{"compound": "hexagonal Nb3Hf3GeSi2", "space_group": "P-62m, hexagonal", "method": "PET-OMat-S (machine-learned potential)", "unit cell volume [Å³]": 162.2, "number of formula units Z": 1}
{"compound": "rhombohedral GdOsH6", "space_group": "R3m, rhombohedral", "method": "r²SCAN", "unit cell volume (hexagonal axes, 24 atoms) [Å³]": 258.5}
{"compound": "trigonal MgZnSe2", "space_group": "P3m1, trigonal", "method": "LDA", "unit cell volume [Å³]": 93.69, "number of formula units Z": 1}
{"compound": "cubic Cs2NpCl6", "space_group": "Fm-3m, cubic", "method": "r²SCAN", "unit cell volume (Z = 4) [Å³]": 1225}